crystal	space group	functional	energy released on reaction with solid magnesium [eV per Mg atom]	first-stage gravimetric Mg uptake capacity [%]
Nb6CN2	P312	r2SCAN+rVV10	0.00	0.0